Computed values

| compound | symmetry | functional | result |
|---|---|---|---|
| AlB2-type vanadium diboride | - | DFT (PBE) | cell volume V 23.66 Å³; number of atoms in the cell 3 |
| NaCl-type lanthanum nitride | - | r2SCAN meta-GGA | cell volume V (8 atoms) 150.2 Å³ |
| orthorhombic Ag1 As1 Cu2 S2 Se2 | Fmm2, orthorhombic | r2SCAN meta-GGA | cell volume V 672.6 Å³; number of formula units Z 4; volume per atom 21.02 Å³ |
| trigonal Al1 Cu2 O4 Sc1 | P-3m1, trigonal | SevenNet-l3i5+D3(BJ) (machine-learned potential) | cell volume V (Z = 1) 90.54 Å³; volume per atom 11.32 Å³ |